DFT results

We ran r2SCAN+U+rVV10 on KMnTiCl₆ (space group C2/c) and found that its per-atom electron population of the occupied Cl(3p) states is 5.6 and its normalized first moment of the occupied Cl 3p projected density of states about the VBM is -3.14 eV. When VWCr2 (space group P4/mmm) is calculated with r²SCAN, the per-atom electron population of the occupied V(3d) states is 3.8, the band center ε_3d − EF of occupied V states is -1.60 eV, the per-atom electron population of the occupied W(5d) states is 5.0, the band center ε_5d − EF of occupied W states is -2.64 eV, the per-atom electron population of the occupied Cr(3d) states is 5.2 and the band center ε_3d − EF of occupied Cr states is -1.76 eV. We ran r²SCAN on TaRuAs (space group P6̄m2) and found that its per-atom electron population of the occupied Ta(5d) states is 4.0, its band center ε_5d − EF of occupied Ta states is -3.05 eV, its per-atom electron population of the occupied Ru(4d) states is 7.3, its band center ε_4d − EF of occupied Ru states is -2.99 eV, its per-atom electron population of the occupied As(4s) states is 1.5 and its band center ε_4s − EF of occupied As states is -12.68 eV. When PbTcO₄Br (space group C2/m) is calculated with r2SCAN+rVV10, the per-atom electron population of the occupied O(2p) states is 4.6, the normalized first moment of the occupied O 2p projected density of states about the VBM is -3.35 eV, the per-atom electron population of the occupied Br(4p) states is 5.4 and the normalized first moment of the occupied Br 4p projected density of states about the VBM is -0.90 eV. We ran r²SCAN on Sc₂ZrAu₄Zn₂ (space group Amm2) and found that its per-atom electron population of the occupied Zn(3d) states is 10 and its band center ε_3d − EF of occupied Zn states is -7.36 eV. We ran r²SCAN on Ba2InO4 (space group I4/mmm) and found that its per-atom electron population of the occupied O(2p) states is 5.1 and its band center ε_2p − EF of occupied O states is -1.29 eV. We ran r²SCAN on Y₅Ru₂Ga (space group I4/mcm) and found that its per-atom electron population of the occupied Ga(4p) states is 2.6 and its band center ε_4p − EF of occupied Ga states is -1.57 eV. We ran r2SCAN+rVV10 on TlCu₂Br₂Cl (space group Cmcm) and found that its per-atom electron population of the occupied Tl(6s) states is 2.0, its normalized first moment of the occupied Tl 6s projected density of states about the VBM is -4.71 eV, its per-atom electron population of the occupied Tl(6p) states is 0.8, its per-atom electron population of the occupied Cu(3d) states is 9.8, its normalized first moment of the occupied Cu 3d projected density of states about the VBM is -1.06 eV and its per-atom electron population of the occupied Br(4p) states is 5.4.